At the r²SCAN + spin-orbit coupling level, electrons in Ag2HgGeTe3S (Cm) (remark: The undoped crystal's own electrons and holes change the coefficient by 10 μV/K or more up to 10¹⁸ per cm³ at 600 K and up to 10¹⁹ at 900 K, and the second set's often at heavier doping and lower temperature too. Those values hang on the gap, and on giving electrons and holes the same relaxation time. r2SCAN usually makes a gap too narrow. HSE06 gives these bands a gap of 0.62 eV) shows a Seebeck coefficient (1e+18 cm⁻³ doping, 300 K) of -312 μV/K, a Seebeck coefficient (1e+19 cm⁻³ doping, 300 K) of -156 μV/K and a Seebeck coefficient (1e+20 cm⁻³ doping, 300 K) of -75 μV/K.
According to r2SCAN, the (110) surface of Na3LiP2O7 (C2221) (ending in Na over O (out of LiO), Li (out of LiO), O and NaPO, from the bulk band edges) has a CBM depth below vacuum of 0.09 eV.
At the HSE06 level, Tl3SbSe3 (P213) shows a computed minimum direct band gap of 1.69 eV, a computed energy gap including spin-orbit interaction of 1.38 eV and a computed minimum direct band gap with spin-orbit coupling of 1.55 eV.
According to r²SCAN+rVV10, antifluorite sodium telluride(1 1 1) surface (Na termination above Te) has a tensile surface stress τ averaged over in-plane directions of 0.3 N/m.
At the r2SCAN level, the O_i–F_O complex in monoclinic gallium(III) oxide (remark: the host may rearrange around F_O–O_i(+1); F_O–O_i(-1) has rearranged away from the named sites) shows a (−1/+1) thermodynamic transition level above the valence band edge of 1.02 eV.
At the r2SCAN level, C1 Ga2 Mn2 Y1 (P4/mmm, #123) shows a d ln M/d ln V of 0.99 and a bulk modulus under hydrostatic loading of 114 GPa.
According to PBEsol, Al2 F5 O1 W1 (I4mm, #107) has an enthalpy of formation of -1.76 eV atom⁻¹.
At the r²SCAN+U level, Ag3 Cl6 I2 U1 (C2/m, #12) shows an electron m* (∥ b) of 7.3 m0 and an electron effective mass me* at 25° from the (001) normal of 36 m0.
According to r²SCAN+rVV10, the TaMoN(001) (P4/nmm)/CdSe(10-10) (P6_3mc) interface (remark: this method failed a lab check: work of separation) has an interfacial work of separation of 0.79 J/m².
At the r2SCAN level, Mg1 Mo1 N4 Zn2 (I-42m, #121) shows a band gap pressure coefficient of 4.5 meV/GPa, a computed change in band gap per unit volumetric strain of -0.67 eV, a computed aV (lowest direct gap) of -0.67 eV and a bulk modulus under hydrostatic loading of 150 GPa.
At the r²SCAN+D3(BJ)-ATM level, Br1 I3 Mg4 Te2 (Cm, #8) shows a lowest zone-center optical phonon frequency (negative if imaginary) of 48.62 cm-1, an average high-frequency dielectric constant of 4.728 and a mean long-wavelength refractive index of 2.174.
According to r2SCAN, Pt9Cu2In (P4/mmm) has an unscreened intraband plasma energy of 4.83 eV, a lowest bare plasma energy over all polarisations of 4.36 eV, a localised surface plasmon Q factor (−ε1/ε2) for 633 nm light of 0.69, a solar absorptance at zero transmittance of 27 %, a visible light transmission (VLT) through a 10 nm film of 20 % and a spectral width of the indefinite-permittivity range of 0.00 eV.
According to r²SCAN+rVV10 shifted to the HSE06 gap, TlPdBr3 (C2/c) has a refractive index n (λ → ∞) of 2.31, an ε∞ of 5.32, a n at 589 nm of 2.58, an optical birefringence (λ → ∞) of 0.227, a birefringence Δn at 589 nm of 0.403 and an energy at which direct absorption first reaches 1 per micrometre of 2.13 eV.
According to r2SCAN, LaPt2Zn3 (C2/m) has a colour parameter L* of 81, a CIELAB red-green coordinate a* of 2, a b* coordinate in CIELAB colour space of 10 and a C* of 10.
According to r2SCAN, Ca1 O2 Sr1(10-14) surface (R-3m, #166) has a valence band maximum below the vacuum level of 3.92 eV.
According to r²SCAN with HSE06 band edges, interstitial H in ZnIn2SnP4 (I-42m) (in the growth that favours it most) has a formation energy at the VBM for charge state +1 of 0.64 eV and a formation energy at the VBM for charge state -1 of 3.00 eV.
According to r2SCAN, Ba1 O8 P2 Sr2 (R-3m, #166) (remark: without LO-TO splitting) has a highest optical phonon frequency at Γ of 1048 cm-1.
According to r2SCAN, Y3NiRh2 (P4/mmm) has an enthalpy of formation of -0.68 eV atom⁻¹.
According to HSE06, Ag1 Al1 Te4 Zn2 (I-42m, #121) has a computed minimum direct band gap of 2.08 eV, a computed energy gap including spin-orbit interaction of 1.83 eV and a computed minimum direct band gap with spin-orbit coupling of 1.83 eV.
At the r2SCAN level, LaAu3Zn4 (P4/mmm) shows an interband contribution to ε2 at 3 eV of 7.4 and an interband contribution to ε2 at 5 eV of 6.1.
At the HSE06+BSE level, GeF4 (I-43m) (at 6 GPa) shows a binding energy of the lowest Q = 0 exciton of 2.230 eV, an E_opt (first bright exciton) of 6.122 eV and a BSE refractive index at 589 nm of 1.508.
At the HSE06 + spin-orbit coupling level, Ba2 Bi2 Zn1 (Ibam, #72) shows a thermoelectric power of the undoped crystal parallel to the a axis at room temperature of 57 μV/K, a thermoelectric power of the undoped crystal parallel to the a axis at 600 K of 68 μV/K, a thermoelectric power of the undoped crystal parallel to the a axis at 900 K of 65 μV/K, a thermoelectric power of the undoped crystal parallel to the b axis at room temperature of -18 μV/K, a thermoelectric power of the undoped crystal parallel to the b axis at 600 K of -27 μV/K and a thermoelectric power of the undoped crystal parallel to the b axis at 900 K of -34 μV/K.
At the r2SCAN level, Al1 As1 Zr2 (Amm2, #38) shows a mean net atomic charge of Zr from Bader analysis of 1.12 e, a mean net atomic charge of Al from Bader analysis of -0.17 e and a mean net atomic charge of As from Bader analysis of -2.08 e.
At the PBEsol level, Al2 Ga3 In1 N6 (C222, #21) shows a harmonic mean of the directional hole effective masses of 0.428 m0, a polycrystalline shear modulus in the Voigt-Reuss-Hill approximation of 96.17 GPa, an E_Hill of 245.3 GPa, a Hill-averaged Poisson ratio of 0.276 and a Vickers hardness HV from an empirical formula of 14.52 GPa.
At the r²SCAN, against HSE06's band edges level, In_Ge in As4 Ge5 (P2_1/m, #11) shows a depth of the donor charge transition level from the CBM of 1.81 eV, an In acceptor level above the valence band maximum of 0.46 eV and a trap depth of the deepest defect level, relative to the nearest band edge of 0.46 eV.
At the PET-OMAD-S (machine-learned potential) level, In2 Li1 Sb1 Te2 (I-4m2, #119) shows a lowest zone-center optical phonon frequency (negative if imaginary) of 37.70 cm-1.
According to HSE06, Sn1 Sr1 Te2 (P-3m1, #164) has a computed minimum direct band gap of 0.96 eV and a computed energy gap including spin-orbit interaction of 0.77 eV.
At the r²SCAN with HSE06 band edges level, N_O in Ba1 Nb1 O6 Sb1 (P-31c, #163) (at the chemical potential limit most favorable to the defect) shows a formation energy at the VBM for charge state +1 of 1.96 eV, a formation energy at the VBM for charge state 0 of 3.82 eV and a formation energy at the VBM for charge state -1 of 5.98 eV.
According to r²SCAN+U, Al1 Mn1 O5 Si1 (Pnnm, #58) has a maximum sphere-projected spin moment of 3.26 μB and an energy of the most stable non-altermagnetic spin configuration with respect to the most stable altermagnetic one of -58 meV per magnetic atom.
According to r²SCAN+D4, uranyl selenite (C2/c, #15) has a calculated density of 5.67 g/cm³.
At the r²SCAN shifted to the HSE06 gap level, Li4 P1 Te1 (P-1, #2) shows a computed onset energy in excess of the band gap Eg of 0.09 eV, an energy at which direct absorption first reaches 10 per micrometre of 2.60 eV, an absorption coefficient at 589 nm from direct transitions of 0.00 per μm and a theoretical maximum power conversion efficiency of a 0.5 μm thick solar cell from direct absorption of 13.1 %.
At the HSE06 level, Ag1 S2 Y1 (R-3m, #166) shows a computed E_gap of 3.10 eV.